{"formula": "orthorhombic Nb5Hf3N8", "sg": "Fmm2", "xc": "MACE-MPA-0 (machine-learned potential)", "cell volume V (Z = 4) [Å³]": 707.8}